Calculated properties

At the DFT-r2SCAN level, BaCuF₆ (P1̄) shows a gap slope with pressure of -5.4 meV/GPa, a computed gap slope with log volume of 0.24 eV, a computed least direct gap slope with log volume of 0.21 eV, a log moment slope with log volume of -0.16 and a hydrostatic bulk modulus of 44.2 GPa.
According to r2SCAN+rVV10, C28H22N4O2 (P-1) has a gap slope with pressure of -89.6 meV/GPa, a computed gap slope with log volume of 1.04 eV, a computed least direct gap slope with log volume of 1.07 eV and a hydrostatic bulk modulus of 11.6 GPa.
According to DFT-r2SCAN, barium disilicate (BaSi₂O₅) (Pnma) has a gap slope with pressure of 64.2 meV/GPa, a computed gap slope with log volume of -3.65 eV, a computed least direct gap slope with log volume of -3.17 eV and a hydrostatic bulk modulus of 56.9 GPa.
According to DFT-r2SCAN, CuLa₂O₆Ti (P2₁/c) has a gap slope with pressure of -12.7 meV/GPa, a computed gap slope with log volume of 1.91 eV, a computed least direct gap slope with log volume of 1.83 eV, a log moment slope with log volume of 0.05 and a hydrostatic bulk modulus of 151 GPa.
According to DFT-r2SCAN, N₅NbSr₅ (Pbcm) has a gap slope with pressure of 9.7 meV/GPa, a computed gap slope with log volume of -0.76 eV, a computed least direct gap slope with log volume of -0.83 eV and a hydrostatic bulk modulus of 78.4 GPa.
At the DFT-r2SCAN level, AM-1 (Na₂TiSi₄O₁₁·2H₂O) shows a gap slope with pressure of 34.0 meV/GPa, a computed gap slope with log volume of -1.65 eV, a computed least direct gap slope with log volume of -1.67 eV and a hydrostatic bulk modulus of 48.6 GPa.
At the DFT-r2SCAN level, Mg₂O₆SnTi (R3) shows a gap slope with pressure of 20.2 meV/GPa, a computed gap slope with log volume of -3.69 eV, a computed least direct gap slope with log volume of -3.41 eV and a hydrostatic bulk modulus of 183 GPa.
At the DFT-r2SCAN level, SrTi(PO4)2 (C2/c) shows a gap slope with pressure of 11.6 meV/GPa, a computed gap slope with log volume of -0.78 eV, a computed least direct gap slope with log volume of -0.37 eV and a hydrostatic bulk modulus of 67.5 GPa.
At the DFT-r2SCAN level, copper indium disulfide (CuInS₂) (Pna2₁) shows a gap slope with pressure of 38.3 meV/GPa, a computed gap slope with log volume of -2.79 eV, a computed least direct gap slope with log volume of -2.79 eV and a hydrostatic bulk modulus of 72.7 GPa. Experimentally, CuInS2 (chalcopyrite, I-42d) has a bulk modulus of 71.1 GPa.
According to r2SCAN+rVV10, Sb2Se2S (R3m) has a gap slope with pressure of -114 meV/GPa, a computed gap slope with log volume of 3.66 eV, a computed least direct gap slope with log volume of 3.66 eV and a hydrostatic bulk modulus of 32.2 GPa.
According to r2SCAN+U, Tl₂Mn(H₂P₂O₇)₂·2H₂O (P1̄) has a gap slope with pressure of 16.7 meV/GPa, a computed gap slope with log volume of -0.36 eV, a computed least direct gap slope with log volume of -0.41 eV, a log moment slope with log volume of 0.00 and a hydrostatic bulk modulus of 21.7 GPa.
At the r2SCAN+U level, manganese(III) arsenate (MnAsO₄) (P2₁/c) shows a gap slope with pressure of -6.2 meV/GPa, a computed gap slope with log volume of 0.39 eV, a computed least direct gap slope with log volume of 1.33 eV, a log moment slope with log volume of 0.12 and a hydrostatic bulk modulus of 63.1 GPa.
According to DFT-r2SCAN, tetragonal silver indium disulfide has a gap slope with pressure of 18.5 meV/GPa, a computed gap slope with log volume of -1.09 eV, a computed least direct gap slope with log volume of -1.09 eV and a hydrostatic bulk modulus of 59.0 GPa. Measurements on it find a bulk modulus of 54.1 GPa (chalcopyrite).
At the r2SCAN+U level, Cl₆LiRb₂V (C2/m) shows a gap slope with pressure of -23.2 meV/GPa, a computed gap slope with log volume of 0.52 eV, a computed least direct gap slope with log volume of 0.43 eV, a log moment slope with log volume of 0.05 and a hydrostatic bulk modulus of 22.2 GPa.
At the r2SCAN+rVV10 level, Zn(N3)2 (P21/c) shows a gap slope with pressure of -16.0 meV/GPa, a computed gap slope with log volume of 0.44 eV, a computed least direct gap slope with log volume of 0.27 eV and a hydrostatic bulk modulus of 27.6 GPa.
According to r2SCAN+rVV10, K₈Sb₄Sn (Fd3̄m) has a gap slope with pressure of 31.2 meV/GPa, a computed gap slope with log volume of -0.48 eV, a computed least direct gap slope with log volume of -0.38 eV and a hydrostatic bulk modulus of 15.5 GPa.